{"formula": "Ti₇VN₈", "sg": "Fm-3m", "xc": "r2SCAN meta-GGA", "αV/3 at 100 K [10⁻⁶/K]": 2.3, "αV/3 at 200 K [10⁻⁶/K]": 5.3, "αV/3 at 300 K [10⁻⁶/K]": 7.0, "αV/3 at 400 K [10⁻⁶/K]": 7.9, "αV/3 at 500 K [10⁻⁶/K]": 8.4, "αV/3 at 700 K [10⁻⁶/K]": 8.8}
{"formula": "rhombohedral dibismuth tritelluride", "experimental value": "linear thermal expansion coefficient = 16 10⁻⁶/K (tetradymite, 300 K)", "xc": "r2SCAN+rVV10", "αV/3 at 100 K [10⁻⁶/K]": 12.0, "αV/3 at 200 K [10⁻⁶/K]": 13.1, "αV/3 at 300 K [10⁻⁶/K]": 13.3, "αV/3 at 400 K [10⁻⁶/K]": 13.4, "αV/3 at 500 K [10⁻⁶/K]": 13.4, "αV/3 at 700 K [10⁻⁶/K]": 13.4}
{"formula": "BaSr₂O₃", "sg": "P-3m1", "xc": "r2SCAN meta-GGA", "αV/3 at 1000 K [10⁻⁶/K]": 14.4}
{"formula": "melilite-type Ba₂MgGe₂O₇", "xc": "r2SCAN meta-GGA", "αV/3 at 100 K [10⁻⁶/K]": 4.9, "αV/3 at 200 K [10⁻⁶/K]": 7.3, "αV/3 at 300 K [10⁻⁶/K]": 8.5, "αV/3 at 400 K [10⁻⁶/K]": 9.1, "αV/3 at 500 K [10⁻⁶/K]": 9.5, "αV/3 at 700 K [10⁻⁶/K]": 9.9}